Simulation summary

1. AlGaInN₃ in P3m1: MACE-MPA-0 (machine-learned potential) cell volume 76.03 Å³, number of formula units Z 1
2. Ru₂TaTi in Pmma: MACE-MPA-0 (machine-learned potential) volume of the conventional unit cell 121.4 Å³, number of atoms in the cell 8